1. BaSrMgTeO6 (F-43m): AMSET (on r2SCAN's bands) photodiode electron mobility μ_n 47.0 cm²/(V s), hole drift mobility in the photodiode 3.4 cm²/(V s)